Calculated properties

With r2SCAN meta-GGA, we obtain for Ca3Pt4Si4 (Immm) a DOS at the Fermi level of 0.47 per eV per atom.
Calculations on orthorhombic Ag₄La₃Si₄ (Immm) with r2SCAN meta-GGA yield a DOS at the Fermi level of 0.42 per eV per atom.
Calculations on tetragonal CuPSiZr (P4/nmm) with r2SCAN meta-GGA yield a DOS at the Fermi level of 0.14 per eV per atom.
Calculations on monoclinic InNTi₃ (C2/m) with r2SCAN meta-GGA yield a DOS at the Fermi level of 0.60 per eV per atom.
With r2SCAN meta-GGA, we obtain for tetragonal As₄MnNi₃Sr₂ (P-4m2) a DOS at the Fermi level of 0.34 per eV per atom.
Calculations on Ta3NbV8 (P3m1) with r2SCAN meta-GGA yield a DOS at the Fermi level of 0.80 per eV per atom.
With r2SCAN meta-GGA, we obtain for tetragonal Al₄ScY₃ (P4/mmm) a DOS at the Fermi level of 0.35 per eV per atom.
Calculations on TiMo4Al (C2/m) with r2SCAN meta-GGA yield a DOS at the Fermi level of 0.77 per eV per atom.
With r2SCAN meta-GGA, we obtain for tetragonal BFe₂PSc (I4mm) a DOS at the Fermi level of 0.41 per eV per atom.
With r2SCAN meta-GGA, we obtain for tetragonal As₄Ir₃La₂Ni (P-4m2) a DOS at the Fermi level of 0.49 per eV per atom.
Calculations on rhombohedral Sn₄V₆Y (R-3m) with r2SCAN meta-GGA yield a DOS at the Fermi level of 0.42 per eV per atom.
With r2SCAN meta-GGA, we obtain for hexagonal Co₂Ge a DOS at the Fermi level of 0.62 per eV per atom.